Simulation summary

tetragonal Cs3BeH5 [I4/mcm, no. 140] / r2SCAN+rVV10 / total spin moment: 0.00 μB/formula unit
MnCl3 [C2/m] / r2SCAN+U / total spin moment: 0.00 μB/formula unit
LaCdAs2 [P21/m] / r2SCAN+rVV10 / total spin moment: 0.00 μB/formula unit
YPSe3 [Pc] / r2SCAN+rVV10 / total spin moment: 0.00 μB/formula unit